DFT results

With r2SCAN meta-GGA, we obtain for trigonal VCa2O3 in P-3m1 (remark: not the ground state) a magnetic moment per atom of 0.50 Bohr magnetons per atom.
With vdW-DF2, we obtain for rhombohedral Fe2NaIO6 in R3 a magnetic moment per atom of 0.00 Bohr magnetons per atom.
With HSE06 hybrid DFT, we obtain for monoclinic IrLi2TeSe5 in P2_1/c a magnetic moment per atom of 0.11 Bohr magnetons per atom.
With r2SCAN meta-GGA, we obtain for tetragonal BiCu8 in I4/mmm a magnetic moment per atom of 0.00 Bohr magnetons per atom.
Calculations on cubic Sc3TmO6 in F-43m with r2SCAN meta-GGA (remark: 4f moments left out) yield a magnetic moment per atom of 0.00 Bohr magnetons per atom.
With r2SCAN+rVV10, we obtain for monoclinic CrBi2K3Se6 in C2/m a magnetic moment per atom of 0.00 Bohr magnetons per atom.
Calculations on γ′-divanadium pentoxide with r2SCAN+U yield a magnetic moment per atom of 0.00 Bohr magnetons per atom.
With r2SCAN meta-GGA, we obtain for tetragonal In2Co3Ta in P4/mmm a magnetic moment per atom of 0.00 Bohr magnetons per atom.
Calculations on Ba2RuO5(OH) in Cm with r2SCAN meta-GGA yield a magnetic moment per atom of 0.00 Bohr magnetons per atom.
Calculations on cubic SnNiMn in F-43m with r2SCAN meta-GGA yield a magnetic moment per atom of 1.24 Bohr magnetons per atom.
With r2SCAN+U, we obtain for tetragonal SnGeVO6 in P4_2nm a magnetic moment per atom of 0.00 Bohr magnetons per atom.
With r2SCAN meta-GGA, we obtain for orthorhombic PdNiGe2 in Pmc2_1 a magnetic moment per atom of 0.00 Bohr magnetons per atom.
With r2SCAN+U, we obtain for orthorhombic VMnNaO4 in Pnma a magnetic moment per atom of 0.00 Bohr magnetons per atom.
Calculations on monoclinic NpTl3Se3 in P2_1/m with r2SCAN+rVV10 yield a magnetic moment per atom of 0.57 Bohr magnetons per atom.
With r2SCAN+rVV10, we obtain for triclinic C26H30Cu2N4O10 in P-1 a magnetic moment per atom of 0.00 Bohr magnetons per atom.
Calculations on La2Nb2O5Se2 in I4/mmm with r2SCAN meta-GGA yield a magnetic moment per atom of 0.13 Bohr magnetons per atom.